Crystal & Space group & System & Method & Remark & Result \\
\hline
Y₂Ni₂Sn & - & (010)-cut slab, roughly 11 angstroms thick & r2SCAN & - & DOS within ~0.2 eV of E_F 0.656 states/eV per atom \\
4H-Au & P63/mmc & started as P63/mmc & HSE06 & doubtful & Fermi-surface average of v_F 14.72 10⁵ m/s \\
MgPt₇Sb₂ & I4/mmm, #139 & - & r2SCAN & - & bare plasma frequency ω_pl 5.35 eV; rms band velocity at the Fermi level 6.68 ×10⁵ m/s; resistivity–mean free path product (ρλ) 12.2 ×10⁻¹⁶ Ω m²; lowest free-carrier plasma energy 5.25 eV; largest principal value of ω_p 5.55 eV; figure of merit ρλ along the optimal transport axis 11.3 ×10⁻¹⁶ Ω m² \\
a-Al₂O₃ with a crystalline MoNi metal gate, with 7 O/nm² at the interface & - & - & r2SCAN & a learned potential made the glass; this method failed its lab check & metal gate effective work function 5.245 eV \\
CrFeAs & P6̄2m, #189 & - & r2SCAN & - & atomic volume 14.5 Å³/atom \\
V4Rh5In & P4/mmm & - & r2SCAN & - & ε_2 at 3 eV excluding the intraband (Drude) term 22; ε_2 at 5 eV excluding the intraband (Drude) term 8.9 \\
La₂AgAu₄Zn₃ & P4̄m2, #115 & - & r2SCAN & - & N(E_F) 0.58 per eV per atom \\
MgV₄O₈ & Cm, #8 & - & r2SCAN+U & - & absolute difference between majority- and minority-spin VBM energies 2.53 eV; onset of opposite-spin states above the bottom of the conduction band 1.34 eV \\